Calculated properties

Crystal	Space group	Functional	Result
intermetallic V<sub>3</sub>W<sub>4</sub>Cr	P4/mmm, tetragonal	r2SCAN	mean Bader charge on vanadium atoms 0.74 e; mean Bader charge on tungsten atoms -0.62 e; mean Bader charge on chromium atoms 0.23 e
Ca<sub>3</sub>Th<sub>2</sub>PuP<sub>6</sub> (calcium thorium plutonium phosphide)	C2/m, monoclinic	r2SCAN+rVV10	mean Bader charge on calcium atoms 1.46 e; mean Bader charge on thorium atoms 2.08 e; mean Bader charge on plutonium atoms 1.70 e; mean Bader charge on phosphorus atoms -1.70 e
intermetallic Mg<sub>6</sub>Rh<sub>5</sub>	Immm, orthorhombic	r2SCAN	mean Bader charge on magnesium atoms 1.55 e; mean Bader charge on rhodium atoms -1.86 e
Na<sub>2</sub>ZnRh<sub>2</sub>O<sub>6</sub> (sodium zinc rhodium oxide)	C2/m, monoclinic	r2SCAN	mean Bader charge on sodium atoms 0.88 e; mean Bader charge on zinc atoms 1.35 e; mean Bader charge on rhodium atoms 1.58 e; mean Bader charge on oxygen atoms -1.04 e
CaCu4Si3	P4/mmm	r2SCAN	mean Bader charge on calcium atoms 1.38 e; mean Bader charge on copper atoms -0.16 e; mean Bader charge on silicon atoms -0.24 e
intermetallic CrPd<sub>15</sub>In<sub>4</sub>	P4/mmm, tetragonal	r2SCAN	mean Bader charge on chromium atoms 1.04 e; mean Bader charge on palladium atoms -0.30 e; mean Bader charge on indium atoms 0.85 e
intermetallic La<sub>2</sub>Ag<sub>3</sub>Al<sub>5</sub>	P-4m2, tetragonal	r2SCAN	mean Bader charge on lanthanum atoms 1.45 e; mean Bader charge on silver atoms -0.99 e; mean Bader charge on aluminum atoms 0.01 e
intermetallic Sr<sub>2</sub>Au<sub>3</sub>Zn<sub>4</sub>Ga	P-4m2, tetragonal	r2SCAN	mean Bader charge on strontium atoms 1.44 e; mean Bader charge on gold atoms -1.10 e; mean Bader charge on zinc atoms 0.15 e; mean Bader charge on gallium atoms -0.20 e
Sr<sub>11</sub>AlSb<sub>9</sub> (strontium aluminum antimonide)	Iba2, orthorhombic	r2SCAN+rVV10	mean Bader charge on strontium atoms 1.38 e; mean Bader charge on aluminum atoms 1.31 e; mean Bader charge on antimony atoms -1.83 e
intermetallic Mg<sub>4</sub>PtCu<sub>2</sub>	R-3m, rhombohedral	r2SCAN	mean Bader charge on magnesium atoms 1.52 e; mean Bader charge on platinum atoms -2.56 e; mean Bader charge on copper atoms -1.75 e
ordered In<sub>0.5</sub>Al<sub>0.5</sub>Se	Cm, monoclinic	r2SCAN+rVV10	mean Bader charge on indium atoms 0.61 e; mean Bader charge on aluminum atoms 2.22 e; mean Bader charge on selenium atoms -1.41 e
LiSr4B3N6	Im-3m	r2SCAN	mean Bader charge on lithium atoms 0.91 e; mean Bader charge on strontium atoms 1.54 e; mean Bader charge on boron atoms 2.08 e; mean Bader charge on nitrogen atoms -2.22 e